Calculated properties

InB$_{3}$P$_{2}$As$_{2}$ [Cm, #8]
functional: DFT-PBEsol
lowest optical phonon at the zone centre (negative if imaginary): 56.48 cm⁻¹

ZrGaAl$_{6}$ [Cmmm, #65]
functional: DFT-r2SCAN
field gradient Vzz (Zr): 1.30 ×10²¹ V/m²
field gradient's asymmetry (Zr): 0.87
quadrupole coupling size (Zr): 5.52 MHz
highest NQR line (Zr): 1.49 MHz
field gradient Vzz (Ga): -6.75 ×10²¹ V/m²
field gradient's asymmetry (Ga): 0.16

LaRhAsF [P4/nmm, #129]
functional: DFT-r2SCAN
field gradient Vzz (As): -6.99 ×10²¹ V/m²
field gradient's asymmetry (As): 0.00
quadrupole coupling size (As): 52.6 MHz
highest NQR line (As): 26.3 MHz
field gradient Vzz (F): 1.19 ×10²¹ V/m²
field gradient's asymmetry (F): 0.00

Nb$_{3}$WS$_{8}$ [R3m, #160]
functional: r2SCAN+rVV10
volume: 19.2 Å³ per atom

LiBaGdO$_{3}$ [Cmcm, #63]
functional: DFT-r2SCAN
field gradient Vzz (Li): -0.097 ×10²¹ V/m²
field gradient's asymmetry (Li): 0.09
quadrupole coupling size (Li): 0.094 MHz
highest NQR line (Li): 0.047 MHz
field gradient Vzz (Ba): -4.55 ×10²¹ V/m²
field gradient's asymmetry (Ba): 0.81

Ca$_{12}$Hf$_{5}$GeO$_{24}$ [P$\bar{1}$, #2]
functional: DFT-HSE06
calculated band gap: 5.06 eV

Sn(SeO$_{3}$)$_{2}$ [P2$_{1}$/c, #14]
functional: DFT-r2SCAN
mean electronic permittivity: 3.30
mean static permittivity: 9.2
mean polar phonon: 40 meV
mean phonon: 46 meV

HfCr$_{47}$C$_{48}$ [P$\bar{6}$2m, #189]
functional: DFT-r2SCAN
formation energy: 0.10 eV per atom

SnLa$_{2}$TiO$_{6}$ [P2$_{1}$/c, #14]
functional: DFT-PBEsol
volume: 14.1 Å³ per atom

crystalline ZrN on amorphous ZrO2 with 4.5 O/nm² between them
functional: r2SCAN with HSE06 band edges
remark: a learned potential made the glass; doubtful
hole barrier: 3.868 eV

CdInBr3 [Pnma]
functional: r2SCAN+rVV10 and r2SCAN
strongest infrared line: 119 cm-1
strongest infrared line's intensity: 104 km/mol
total infrared intensity: 607 km/mol
highest polar longitudinal frequency: 173 cm-1

PtSeS on PtSe2
functional: r2SCAN+rVV10 with HSE06 band edges
electron barrier from the lower sheet into the upper: -0.366 eV

CsAgZnTe$_{2}$ [I$\bar{4}$m2, #119]
functional: PET-OMat-S+D3(BJ) (machine-learned potential)
formation energy: -0.53 eV per atom

BeZnSeTe [Pmm2, #25]
functional: DFT-r2SCAN
static dielectric constant: 9.3

Y$_{3}$Mg$_{3}$Cu$_{2}$Au [P$\bar{6}$2m, #189]
functional: DFT-r2SCAN
formation energy: -0.37 eV per atom

CaTeO$_{4}$ [I4$_{1}$/a, #88]
functional: DFT-PBEsol
remark: doubtful
hole mass (harmonic mean over directions): 1.914 m_e